## BiC₂LiO₆ [R3̄, No. 148], gap: HSE06, wavelength: 589, thickness: 500
r2SCAN with spin-orbit coupling, by independent particles and with the shift to HSE06's gap, at 589 nm results
refractive index at 589 nm including spin-orbit coupling (for photon energies below the direct gap): 2.02
birefringence Δn at 589 nm for a photon energy below the direct gap with spin-orbit coupling included: 0.270